DFT results

RbGe3TaO9 in P-6c2 / r²SCAN (remark: signs depend on the cell's orientation) / Pockels coefficient r22 -0.60 pm/V
La2Al2GeS8 in Cmc21, at 300 K / r²SCAN / phononic part of the thermal conductivity 1.9 W m-1 K-1 / lattice thermal conductivity κ_pure of isotopically pure material 1.9 W m-1 K-1 / lattice thermal conductivity κL for 100 nm grains 1.3 W m-1 K-1 / phonon thermal diffusivity 1.2 mm²/s / volumetric heat capacity at constant volume 1.60 MJ/(m³ K) / heat-capacity-weighted anharmonic linewidth (% of frequency) 1.7
Al2Se3 in Imm2, (110) surface, 18.1 Å film / r²SCAN / surface energy per unit area 0.45 J/m2
barium digermanate (BaGe2O5) in C2/c / HSE / calculated minimum vertical gap between the valence and conduction bands 4.98 eV
Rb3YBi2S6 in C2/m / r²SCAN+rVV10 / mh* (2° from a) 0.81 m_e / effective mass of holes in the b direction 0.84 m_e / mh at 2° to the (001) plane normal 16 m_e
PtInF7 in P21/c / HSE / calculated band gap 3.81 eV
MgCuAl in Cmcm / r²SCAN / Drude plasma energy ħΩ_p 6.27 eV / rms electron group velocity at EF 9.62 ×10⁵ m/s / ρ0 × λ 12.7 ×10⁻¹⁶ Ω m² / plasma frequency along the direction where it is lowest 5.50 eV / Drude plasma energy (maximum over directions) 6.82 eV / electrical resistivity times electron mean free path (ρ·λ) for transport along the best axis 11.0 ×10⁻¹⁶ Ω m²
C7H6HgI2N2 in P21/c / r²SCAN+rVV10 shifted to the HSE06 gap / refractive index in the long-wavelength limit 1.98 / ε_inf 3.93 / index of refraction at 589 nm 2.07 / long-wavelength Δn 0.112 / birefringence at 589 nm 0.151 / constringence 15
RbCe2Se3 in P63/mmc / r²SCAN+rVV10 / formation energy per atom -2.04 eV per atom
MnBi (10-10) [P63/mmc] deposited on Cu2CdGeTe4 (110) [I-42m] / r²SCAN+rVV10 (remark: this method failed a lab check: work of separation) / ideal work of separation 0.76 J/m2
P63/mmc Ho(0001) on Fd-3m LaRh2(111) / r²SCAN+rVV10 / ideal work of separation 1.91 J/m2 / shortest distance across the interface 2.81 angstrom / contact potential difference V_CPD 1.23 eV
InNb3(PO4)6 in R3 / r²SCAN / calculated minimum vertical gap between the valence and conduction bands 3.55 eV
Bi2NiHfO6 in R3 / r²SCAN+U+rVV10 / formation energy per atom -2.00 eV per atom
K4ScPu3O8 in R-3m / r²SCAN / electron DOS mass mde 0.54 m_e / effective density of states at the conduction band edge at 300 K 1e+19 per cm³ / energy of the next same-spin conduction band above the lowest conduction band 0.05 eV / energy separation to the opposite-spin conduction band minimum 0.49 eV / effective mass of holes 20 m_e / hole density-of-states effective mass 8.9 m_e
LaGaTeO6 in P-31c / r²SCAN / Froehlich coupling parameter of the electron polaron 2.50 / binding energy of the electron polaron 151 meV / electron polaron mass 0.97 m_e / average ħω_LO 58 meV
amorphous Al0.52Si0.3Y0.18OxNy (N/(N+O) = 0.13) / r²SCAN+rVV10 (remark: a learned potential made the glass) / specific mass 3.37 g/cc